Formula & Symmetry & Theory & Remark & Result \\
\hline
monoclinic GeSiO4 & P2_1 & SevenNet-l3i5 (machine-learned potential) & - & unit cell volume 186.4 Å³; number of formula units Z 2; volume per atom 15.53 Å³ \\
tetragonal Ca2ScAsO6 & I4/m & PBEsol & - & unit cell volume 224.5 Å³; number of atoms in the cell 20 \\
orthorhombic Cu2In intermetallic & Cmcm & LDA & - & unit cell volume (Z = 4) 169.8 Å³ \\
rhombohedral ScBiSe2Te & R3m & PBE+D3(BJ) & - & unit cell volume (hexagonal axes, Z = 3) 406.5 Å³; volume per atom 27.10 Å³ \\
orthorhombic cesium bismuth hydride Cs2BiH & Cmcm & r2SCAN & - & unit cell volume 667.7 Å³; number of atoms in the cell 16; volume per atom 41.73 Å³ \\
orthorhombic yttrium orthoaluminate & Pnma & r2SCAN & - & unit cell volume (Z = 4) 203.4 Å³ \\
hexagonal yttrium nickel germanide Y6NiGe2 & P-62m & PBEsol & - & unit cell volume 215.7 Å³; number of atoms in the cell 9 \\
C15 LaRh2 & Fd-3m & rev-vdW-DF2 & - & unit cell volume 445.9 Å³; number of atoms in the cell 24 \\
Sr4Bi3 & I-43d & r²SCAN+rVV10 & - & unit cell volume 1032 Å³; number of atoms in the cell 28; volume per atom 36.84 Å³ \\
trigonal Sc2CuGa3 intermetallic & P3m1 & N12 & - & unit cell volume 100.1 Å³; number of atoms in the cell 6; volume per atom 16.69 Å³ \\
RuNiGe2 & Pmc21 & PET-OMat-S (machine-learned potential) & - & unit cell volume (8 atoms) 114.7 Å³ \\
cubic Ac3Ni3Bi4 intermetallic & I-43d & r2SCAN & - & unit cell volume (40 atoms) 1064 Å³ \\
trigonal InAl2BP4 & P3m1 & optB88-vdW & - & unit cell volume 160.1 Å³; number of atoms in the cell 8 \\
rhombohedral ordered Sr0.5Ca0.5Cl & R-3m & PET-MAD-S 1.6 (machine-learned potential) & doubtful: it relaxed to a cell whose proportions differ from the given one's by over 8% & unit cell volume (hexagonal axes) 435.6 Å³; number of atoms in the cell 12 \\
Ti4Tl3InSn4 & Cm & PET-OMat-S (machine-learned potential) & - & unit cell volume 529.9 Å³; number of formula units Z 2 \\
monoclinic magnesium indium selenide & P2_1/m & r²SCAN+rVV10 & - & unit cell volume (14 atoms) 384.2 Å³; volume per atom 27.44 Å³ \\